Simulation summary

compound, space group, case, functional, remark, result, expt.
As2Ba4BrH, "R-3m, #166", biaxially strained by -1.5% in the (0001) plane, r²SCAN+D4, -, lowest optical phonon at the zone centre (negative if imaginary) 33.13 cm⁻¹; mean electronic relative permittivity 5.841; long-wavelength refractive index (mean over directions) 2.417, -
Bi6IrO12(10-11) surface, "R-3, #148", "top layer half a plane of BiO, then half a plane of O, half a plane of O, half a plane of BiO and BiO", DFT (r2SCAN), -, moment within spheres of topmost atoms (Ir) 0.67 μB, -
Hg8O16VZn7, "C2/m, #12", -, r²SCANh, -, density 9.25 g/cm³; energy above competing phases 119 meV/atom, -
CsRbMgSe2, I-4m2, -, DFT-PBEsol, doubtful, hole mass (harmonic mean over directions) 3.096 m_e, -
Co3Ge2Si2Zr, "Pm, #6", -, DFT (r2SCAN), -, elastic Debye temperature 363.4 K, -
S4Se2Sn2Zr, "C2/m, #12", -, rev-vdW-DF2, -, formation energy -0.77 eV per atom, -
CGa4Cl6O, R3m, -, rVV10, -, formation energy -0.93 eV per atom, -
Kr, Fm-3m, -, HSE06+BSE, -, binding energy of the lowest direct exciton 2.006 eV; energy of the lowest bright exciton 6.645 eV; refractive index at 589 nm with excitons 1.480, "Kr (solid, Fm-3m): exciton binding energy 1.5 eV (Frenkel exciton ground state), refractive index 1.346 (at 546.1 nm, solid at the triple point)"
hexagonal Co(10-11)/MgF2(100) interface, -, -, r²SCAN+rVV10, -, shortest distance across 2.07 Å; interface dipole -0.289 eV, -
BeAg2I2Br2, Fmm2, -, DFT-PBEsol, -, bulk modulus 17 GPa, -
AgAuCuPd, "P4mm, #99", -, DFT (r2SCAN), -, permittivity at 633 nm (ε1) -11; permittivity at 633 nm (ε2) 14, -
Al5La6Mg, "Cmmm, #65", -, DFT (r2SCAN), -, formation energy -0.34 eV per atom, -
C12H12BBrCdN8, "P4/n, #85", -, r²SCAN+rVV10, -, elastic constant (C11) 66.0 GPa; elastic constant (C12) 13.9 GPa; elastic constant (C13) 19.4 GPa; elastic constant (C33) 20.0 GPa; elastic constant (C44) 11.5 GPa; elastic constant (C66) 7.9 GPa, -
Ag2RbTe6Y3, "C2/m, #12", -, r²SCAN+rVV10, -, field gradient Vzz (Rb) -2.78 ×10²¹ V/m²; field gradient's asymmetry (Rb) 0.92; quadrupole coupling size (Rb) 8.98 MHz; highest NQR line (Rb) 5.08 MHz; field gradient Vzz (Ag) 13.2 ×10²¹ V/m²; field gradient's asymmetry (Ag) 0.12, -
BrCl5Rb2Tc, "I4mm, #107", -, r²SCAN + spin-orbit coupling, -, magnetic anisotropy constant -0.26 MJ/m³; magnetic anisotropy energy -0.41 meV per magnetic atom, -
Ge6V6Y, "Immm, #71", -, DFT (r2SCAN), -, absorption of a small sphere in water (400 to 700 nm) 13 μm²/μm³; absorption of a small sphere in water (700 to 1350 nm) 5.1 μm²/μm³, -
Ge3Mn5, "P63/mcm, #193", -, DFT (r2SCAN), -, states at the Fermi level per eV per atom of its element (Mn 3d) 0.48; states at the Fermi level per eV per atom of its element (Ge 4s) 0.034; states at the Fermi level per eV per atom of its element (Ge 4p) 0.17, -
AsCa8I4P3, "R-3m, #166", C_P center, r²SCAN+rVV10 with HSE06 band edges, -, unpaired electrons (charge +1) 2; unpaired electrons (charge 0) 1; unpaired electrons (charge -1) 0.00, -
lithium metahafnate, "C2/c, #15", -, r²SCAN+rVV10, -, bulk modulus 120 GPa, -
GaNSbY4, "Cmcm, #63", -, DFT (r2SCAN), -, volume 24.1 Å³ per atom, -
AgSi3Sr2, "Fmmm, #69", -, DFT (r2SCAN), -, permittivity at 633 nm (ε1) 11; permittivity at 633 nm (ε2) 11, -
Ge2Hf5Sn, "I4/mcm, #140", -, DFT (r2SCAN), -, mean Bader charge (Hf) 1.04 e; mean Bader charge (Sn) -1.83 e; mean Bader charge (Ge) -1.70 e, -
CeNPb, "P4/nmm, #129", -, DFT (r2SCAN), -, states at Fermi level with spin-orbit coupling 0.46 per eV per atom, -
Pt(100)/As2S3(010) Schottky contact, -, -, r²SCAN+rVV10 with HSE06 band edges, this method failed a lab check: a barrier's change between two metals on one substrate, electron barrier 1.42 eV; hole barrier 1.28 eV, -